According to r2SCAN and r2SCAN+rVV10, YAgTeSe in P21 has a refractive index for light polarized at θ = 88° from z and φ = 180° from x of 2.912, a refractive index for light polarized at θ = 2° from z and φ = 0° from x of 3.023 and an index of refraction for b-polarized light of 3.051.
According to r2SCAN and r2SCAN+rVV10, orthorhombic SnBa3S4 in Pmm2, No. 25 has an index of refraction for a-polarized light of 2.617, an index of refraction for b-polarized light of 2.404 and a refractive index n_c (E ∥ c) of 2.384.
At the r2SCAN and r2SCAN+rVV10 level, rhombohedral AlZnSbTe in R3m, No. 160 shows an ordinary index of refraction n_o (E ⊥ c) of 2.993 and a refractive index n_c (E ∥ c) of 3.024.
According to r²SCAN, triclinic Hf3CeO8 in P1, No. 1 has a refractive index for light polarized at θ = 75° from z and φ = −115° from x of 2.291, a refractive index for light polarized at θ = 18° from z and φ = 98° from x of 2.308 and a refractive index for light polarized at θ = 80° from z and φ = −23° from x of 2.344.